Calculated properties

[r2SCAN+U] Ba2CuZnFe2F14 (space group C2/c): volume per atom = 13 A^3/atom
[r²SCAN] cubic Ba4ScNb3O12 (space group Im-3m, no. 229): Ba 5d partial density of states at the Fermi level per eV per Ba atom = 0.051, Sc 3d partial density of states at the Fermi level per eV per Sc atom = 0.29, Nb 4d partial density of states at the Fermi level per eV per Nb atom = 1.36, O 2p partial density of states at the Fermi level per eV per O atom = 0.061
[r2SCAN+rVV10 shifted to the HSE06 gap] triclinic CsHg2PuCl8 (space group P-1, no. 2): photon energy hν at the 1 per micron onset of direct absorption = 3.10 eV, calculated onset–gap separation (E_onset − E_gap) = 0.27 eV, photon energy hν at the 10 per micron onset of direct absorption = 5.41 eV, absorption coefficient at 589 nm from direct transitions = 0.00 per μm, ideal solar cell efficiency for a 0.5 μm thick absorber with direct absorption only = 3.0 %
[r2SCAN+rVV10] monoclinic CaSb2F8 (space group C2/m, no. 12): bulk modulus = 33 GPa
[HSE06] triclinic CoSnCl5F (space group P1, no. 1): me* = 0.71 m_e
[r²SCAN] tetragonal WFe2Ni (space group P4/mmm, no. 123): lowest Γ-point phonon frequency excluding acoustic modes (imaginary reported as negative) = 157.9 cm⁻¹
[r²SCAN] trigonal Li2NbF6 (space group P-31m, no. 162), (10-10) facet, slab thickness = 17.1 Å: mean nearest-neighbour distance = 1.960 Å, z_max − z_min of the slab's atomic positions = 15.51 Å, smallest interatomic separation = 1.853 Å
[r²SCAN] cubic NbCr3C4 (space group Pm-3m, no. 221), (001) plane strained biaxially by -2%: DOS near EF (about ±0.2 eV) = 0.539 states/eV per atom, near-EF spin polarization = 75.57 %, highest spin moment of any atom = 2.083 Bohr magnetons